{"compound": "CaCu12", "space_group": "I4/mmm", "method": "r2SCAN", "plasma frequency [eV]": 5.70, "rms Fermi velocity [×10⁵ m/s]": 7.31, "resistivity times mean free path [×10⁻¹⁶ Ω m²]": 11.9, "lowest plasma frequency [eV]": 4.95, "highest plasma frequency [eV]": 6.05, "resistivity times mean free path along best axis [×10⁻¹⁶ Ω m²]": 11.0}
{"compound": "NaP2 (sodium phosphide)", "space_group": "C2/m", "method": "r2SCAN with spin–orbit coupling", "r2SCAN gap with the coupling [eV]": 1.03}